Computed values

[DFT (r2SCAN)] CdZnSi₂P₄ in I4̄, #82: u_rms of P along c at 298 K = 0.083 Å, rms displacement of P perpendicular to c at 298 K = 0.081 Å
[PET-MAD-S 1.6 (machine-learned potential)] Ta₂W₄Nb in R3̄m, #166: isotropic shear modulus μ (Hill approximation) = 81.06 GPa, Young's modulus (Voigt–Reuss–Hill average) = 212.5 GPa, single-crystal elastic constant C11 = 298.8 GPa, single-crystal elastic constant C12 = 136.9 GPa, single-crystal elastic constant C13 = 126.4 GPa, single-crystal elastic constant C33 = 306.7 GPa
[r²SCAN+rVV10] CuAuSe₂ in C2/m, #12: hyperbolic window width = 0.60 eV, mean interband ε″ (800–2500 nm) = 18
[HSE12] Ti₄GaSiN₂ in P6̄m2, #187: density of electronic states g(E) within roughly 0.2 eV on either side of the Fermi level = 0.342 states/eV per atom
[DFT (r2SCAN)] Ca₃Ni₂Ge₄ in C2/m, #12: enthalpy of formation = -0.60 eV atom⁻¹
[DFT (r2SCAN)] TiCoRuAl in F-43m: compression modulus = 216 GPa
[DFT (r2SCAN)] Nb2VN3 in P63/mmc: maximum local magnetic moment = 1.43 Bohr magnetons, μ0M = 0.00 T, magnitude of the spin polarization at the Fermi level = 0.00 %, magnetic energy difference ΔE = E_other − EFM (lowest-energy other order) = -93 meV per magnetic atom
[DFT (r2SCAN)] Y₂NiIrIn₄ in Amm2, #38: average QTAIM charge of Y = 1.66 e, average QTAIM charge of Ni = -0.94 e, average QTAIM charge of Ir = -1.75 e, average QTAIM charge of In = -0.16 e
[DFT (r2SCAN)] Y₆Cu₂Au in Immm, #71: Bader volume averaged over Y sites = 21.8 Å3, Bader volume averaged over Cu sites = 27.7 Å3, Bader volume averaged over Au sites = 42.5 Å3
[DFT (r2SCAN)] Sc₂Rh₅GaB₂ in P4/mbm, #127: C11 = 347 GPa, C12 = 139 GPa, C13 = 153 GPa, C33 = 323 GPa, C44 = 100 GPa, C66 = 123 GPa
[optB88-vdW] MgZnGe₂As₄ in Pc, #7: electron effective mass m* = 0.04 mₑ
[r²SCAN+D3(BJ)-ATM] CsLuS₂ in P6₃/mmc, #194: min. optical phonon freq. at Γ (imag. as negative) = 36.30 1/cm, average electronic part of the relative permittivity = 4.756, isotropically averaged refractive index n(λ → ∞) = 2.181, Δn (ne − no) = -0.116
[DFT (r2SCAN)] Sc2AlN in P63/mmc: 3d-projected local density of states at the Fermi level per eV per scandium atom = 0.83, 3p-projected local density of states at the Fermi level per eV per aluminum atom = 0.31, 2p-projected local density of states at the Fermi level per eV per nitrogen atom = 0.025
[DFT (r2SCAN)] LiNb₂Ru₃ in P3̄m1, #164: ρ_calc = 9.36 g/cc, decomposition energy ΔEd (compound minus competing phases) = -16 meV atom⁻¹, cohesive energy (E_coh) = 5.86 eV atom⁻¹, density of states at the Fermi level = 0.24 per eV per atom
[HSE03+SOC] Pd₅Ag₂S in I4mm, #107: calculated band-gap energy = 0.00 eV
[DFT (r2SCAN)] Pd₂Pt₃ in I4/mmm, #139: Drude plasma energy ħΩ_p = 7.04 eV, √⟨v_F²⟩ = 4.32 ×10⁵ m/s, resistivity–mean free path product (ρλ) = 5.24 ×10⁻¹⁶ Ω m², lowest plasma frequency ωp = 6.65 eV, maximum plasma frequency = 7.22 eV, ρλ product along the best axis = 4.95 ×10⁻¹⁶ Ω m²